{"formula": "Cs2Tl7I9", "sg": "Fmmm, orthorhombic", "xc": "GGA-PBE", "unit cell volume [Å³]": 5548, "number of atoms in the cell": 72}
{"formula": "PbCdSe2", "sg": "R-3m, rhombohedral", "xc": "PET-MAD-S 1.6 (machine-learned potential)", "unit cell volume (hexagonal axes, 12 atoms) [Å³]": 312.7, "volume per atom [Å³]": 26.06}
{"formula": "Ti2Cu3Al", "sg": "P6_3/mmc, hexagonal", "xc": "r2SCAN meta-GGA", "unit cell volume [Å³]": 166.9, "number of formula units Z": 2}
{"formula": "Al2STe2", "sg": "Imm2", "xc": "GGA-PBEsol", "unit cell volume (10 atoms) [Å³]": 282.9}
{"formula": "Rb2BeMnO4", "sg": "C2", "xc": "GGA-PBE", "unit cell volume (Z = 4) [Å³]": 473.9}
{"formula": "hcp Ni", "sg": "P63/mmc", "xc": "SevenNet-0 (machine-learned potential)", "unit cell volume [Å³]": 21.59, "number of atoms in the cell": 2, "volume per atom [Å³]": 10.79}
{"formula": "β-NaFeO2-type zinc germanium dinitride", "xc": "PET-OMAD-S (machine-learned potential)", "unit cell volume [Å³]": 181.1, "number of formula units Z": 4, "volume per atom [Å³]": 11.32}
{"formula": "ordered Co3Ge0.5Si0.5", "sg": "Pmmn, orthorhombic", "xc": "r2SCAN meta-GGA", "unit cell volume [Å³]": 175.4, "number of atoms in the cell": 16, "volume per atom [Å³]": 10.96}
{"formula": "Zr4PdAu", "sg": "P4/mmm", "xc": "r²SCAN+SOC", "unit cell volume (6 atoms) [Å³]": 123.3}
{"formula": "Tm2Ru3Ge5", "sg": "Ibam", "xc": "r2SCAN meta-GGA", "unit cell volume [Å³]": 688.0, "number of formula units Z": 4}
{"formula": "HfZrSe4", "sg": "R-3m", "xc": "MACE-MPA-0 (machine-learned potential)", "unit cell volume (hexagonal axes) [Å³]": 395.9, "number of formula units Z": 3}
{"formula": "Hf2TiNb4C5", "sg": "P-1, triclinic", "xc": "r2SCAN meta-GGA", "unit cell volume [Å³]": 158.4, "number of atoms in the cell": 12}
{"formula": "Ta2V", "sg": "P4/mmm", "xc": "PET-OMAD-S (machine-learned potential)", "unit cell volume (6 atoms) [Å³]": 96.70}
{"formula": "BaCaTi2O6", "sg": "Cm, monoclinic", "xc": "DFT-LDA", "unit cell volume [Å³]": 235.7, "number of formula units Z": 2}
{"formula": "Ba2InS3Cl", "sg": "Amm2", "xc": "r²SCAN+rVV10", "unit cell volume (14 atoms) [Å³]": 412.7, "volume per atom [Å³]": 29.48}
{"formula": "In3Te4", "sg": "R-3m, rhombohedral", "xc": "HSE06+D3(BJ)", "unit cell volume (hexagonal axes) [Å³]": 609.7, "number of formula units Z": 3}